Simulation summary

PET-OMAD-S (machine-learned potential) run on orthorhombic CaYPtGa in Amm2, no. 38 (remark: without LO-TO splitting) finished: highest phonon wavenumber at q = 0 (without LO–TO splitting) = 218 1/cm
DFT (r2SCAN) run on trigonal Y₃Ga₅SiO₁₄ in P3, no. 143 finished: single-crystal elastic constant C15 = 16.2 GPa
DFT (r2SCAN) run on tetragonal MnPt₄Zn₃ in I4/mmm, no. 139 finished: d ln M/d ln V = 0.29, incompressibility K = 190 GPa
r2SCAN+rVV10 run on monoclinic CsTlCdSe₂ in C2/m, no. 12 finished: V_zz(Cs) = -4.22 ×10²¹ V/m², EFG asymmetry parameter η at the Cs site = 0.65, magnitude of e²qQ/h at the Cs site = 0.350 MHz, position of the highest-frequency peak in the cesium NQR spectrum = 0.072 MHz, V_zz(Tl) = -12.5 ×10²¹ V/m², EFG asymmetry parameter η at the Tl site = 0.72